According to r2SCAN, RuIr3 (Pm-3m) has a calculated electronic band gap of 0.00 eV.

At the LDA (VWN) level, Al1 Ir1 Mo4 Nb2 (#6) shows a calculated electronic band gap of 0.00 eV.

According to r2SCAN, Ga3 Sc3 Zn1 (#12) has a calculated electronic band gap of 0.00 eV.

At the r2SCAN level, Zn5Ga2Al12 (Immm) shows a calculated electronic band gap of 0.00 eV.

According to WC, tungsten disilicide (#63) has a calculated electronic band gap of 0.00 eV. In experiments on WSi2 (hexagonal, P6222), the band gap is 0.4 eV (film, resistivity vs temperature).

At the r2SCAN level, Ir2 K3 O9 Zr1 (#194) shows a calculated electronic band gap of 0.00 eV.

At the TM level, Hg2 Pb1 Te3 (#164) shows a calculated electronic band gap of 0.00 eV.

According to HSE06, O5 Si1 V1 Zn1 (#2) has a calculated electronic band gap of 2.79 eV.

According to r²SCAN+rVV10, In3 Se8 Sn3 (#166) has a calculated electronic band gap of 0.00 eV.

According to HSE06, K3(BF4)F2 (Cmc21) has a calculated electronic band gap of 7.79 eV.

At the DD-RSH-CAM with spin-orbit coupling level, Cd7 Mg16 S16 Se8 Sn1 (#6) shows a calculated electronic band gap of 2.60 eV.

According to HSE06, CuIn2AsTe2 (I-4m2) has a calculated electronic band gap of 0.63 eV.

At the HSE06 level, Ag2 Ge1 S1 Te2 (#36) shows a calculated electronic band gap of 0.68 eV.

According to HSE06, Ba3In2Te6 (C2/c) has a calculated electronic band gap of 2.10 eV.

At the r2SCAN level, Ag4 Mn1 S8 Y3 (#12) shows a calculated electronic band gap of 0.16 eV.

According to evGW0@r²SCAN, ruthenium tetroxide (#15) (-3% isotropic strain within the (100) plane) has a calculated electronic band gap of 4.97 eV.